Calculations on SrPbF6 (R-3) with PBEsol yield a cell volume V (hexagonal axes, Z = 3) of 499.0 Å³.
Calculations on PbGeSeO6 (P312) with MS2 yield a cell volume V (9 atoms) of 115.7 Å³.
Calculations on Li3VO4 (P-43m) with r²SCAN yield a cell volume V (8 atoms) of 83.60 Å³ and a volume per atom of 10.45 Å³.
With MACE-MPA-0 (machine-learned potential), we obtain for NaLi5MnCl8 (Immm) a cell volume V (Z = 2) of 590.4 Å³ and a volume per atom of 19.68 Å³.
With r²SCAN+rVV10, we obtain for Sr4AlBi4 (P42/nmc) a cell volume V of 655.9 Å³ and a number of formula units Z of 2.
Calculations on ordered Cu2GeSTe1.5Se0.5 (P1) with PBEsol yield a cell volume V (12 atoms) of 269.8 Å³ and a volume per atom of 22.49 Å³.
Calculations on HfMoSi (P3m1) with r²SCAN yield a cell volume V (3 atoms) of 53.21 Å³ and a volume per atom of 17.74 Å³.
With PBEsol, we obtain for Y5Si (C2/m) a cell volume V (12 atoms) of 348.0 Å³.
With r²SCAN, we obtain for Ni5Si3 (C2/c) a cell volume V of 357.1 Å³, a number of formula units Z of 4 and a volume per atom of 11.16 Å³.
Calculations on CsInZr2O6 (Immm) with r²SCAN+rVV10 yield a cell volume V of 694.0 Å³, a number of formula units Z of 4 and a volume per atom of 17.35 Å³.
With HSE06, we obtain for Tl2CaZnF6 (Fm-3m) a cell volume V (Z = 4) of 642.0 Å³.
With r²SCAN+rVV10, we obtain for Rb4PbBr6 (R-3c) a cell volume V (hexagonal axes, Z = 6) of 2467 Å³ and a volume per atom of 37.38 Å³.
With r²SCAN, we obtain for monoclinic NaSbS2 a cell volume V of 389.8 Å³ and a number of atoms in the cell of 16.
Calculations on Cs2SiTeSe2 (C2/m) with r²SCAN yield a cell volume V (Z = 4) of 966.0 Å³.
With vdW-DF2, we obtain for ordered HgS0.25Se0.25Te0.5 (C2/m) a cell volume V (16 atoms) of 470.2 Å³.
Calculations on Cd4Hg2S3Te2Se (Cm) with HISS yield a cell volume V (24 atoms) of 689.5 Å³ and a volume per atom of 28.73 Å³.